Calculated properties

| crystal | space group | theory | energy difference between the n-type and p-type doping limits [eV] |
|---|---|---|---|
| Cu2HgGeTe2S2 | Fmm2 | derived from HSE06, and from the study of doping limits (r2SCAN, against HSE06's band edges) | 0.49 |